Simulation summary

[r2SCAN+rVV10] tetragonal Pb5C4Ge (No. 82): average volume per atom = 21 A^3/atom
[DFT (r2SCAN)] monoclinic Cu2HfS3 (No. 11): band gap pressure coefficient = -42.7 meV/GPa, calculated change in band gap per unit volumetric strain = 2.47 eV, calculated direct-gap volume deformation potential a_V = 1.01 eV, bulk modulus = 58.0 GPa
[DFT (r2SCAN)] cubic LaMgZnAl (No. 216): ħω_p (intraband, unscreened) = 3.94 eV, first (lowest) plasmon energy = 12.56 eV, plasmonic figure of merit −ε′/ε″ at 633 nm = 0.04, solar absorptance α_s (opaque) = 36 %, daylight transmittance of a 10 nm film = 17 %, avg. Im ε_inter for λ from 800 to 2500 nm = 43
[r2SCAN+rVV10] chalcopyrite magnesium silicon arsenide: r2SCAN-BTE phonon thermal conductivity at 300 K, maximised over all directions = 19.82 W/m-K, isotope effect P = κ_pure/κ_nat − 1 on the lattice thermal conductivity at 300 K in vdW-corrected r2SCAN = 1.12 %
[r2SCAN+rVV10 with dielectric-dependent hybrid r2SCAN band edges] CuBr(110)/SiGe(110) heterointerface, coincidence cell 2 (remark: this method missed its lab check): VBO (CuBr relative to SiGe) = -0.79 eV, CBO (CuBr relative to SiGe) = 0.87 eV
[DFT (r2SCAN)] triclinic Sc4Ti3O12 (No. 1): NLO coefficient d_powder = 4.25 pm/V, d_max for E(2ω) ∥ E(ω) = 8.10 pm/V, nonlinear optical Miller delta δ_M = 0.051 pm/V
[r2SCAN+rVV10] tetragonal Tl5Te3 (No. 140): stiffness matrix element C11 = 52.1 GPa, stiffness matrix element C12 = 15.5 GPa, stiffness matrix element C13 = 27.8 GPa, stiffness matrix element C33 = 43.0 GPa, stiffness matrix element C44 = 18.1 GPa, stiffness matrix element C66 = 16.3 GPa
[DFT (r2SCAN)] tetragonal Sr4ZnIn (No. 123): nearest-neighbour Sr–Zn distance = 3.39 Å, nearest-neighbour Sr–In distance = 3.48 Å